Crystal & Symmetry & Method & Result \\
\hline
Na$_2$YAuI$_6$ (sodium yttrium gold iodide) & No. 225 & GGA-PBE & unit cell volume (40 atoms) 1737 Å³ \\
Ge3SnO8 & C2/m & r2SCAN meta-GGA & unit cell volume (24 atoms) 240.1 Å³ \\